Calculations on Ti4MoCu3 [P4mm, #99] with HSE06 yield a volume of 14.7 Å³/atom. Calculations on NaPd3Sn2 [P6mm, #183] with r²SCAN yield an electrons per atom (filled shells, Pd 4d) of 9.4, a band centre from the Fermi level (filled shells, Pd 4d) of -3.13 eV, an electrons per atom (filled shells, Sn 5s) of 1.4, a band centre from the Fermi level (filled shells, Sn 5s) of -7.98 eV, an electrons per atom (filled shells, Sn 5p) of 2.7 and a band centre from the Fermi level (filled shells, Sn 5p) of -3.30 eV. With r²SCAN, we obtain for Rh3Al2Sn [P4/mmm, #123] a density of 9.22 g/cm³, an energy above competing phases of 99 meV/atom, a cohesive energy of 5.30 eV/atom and a states at Fermi level of 0.31 per eV per atom. With r2SCANh, of the electrons alone, at long wavelengths, we obtain for CuZn3InS5 [C2221, #20] a birefringence of 0.017 and a refractive index of 2.406.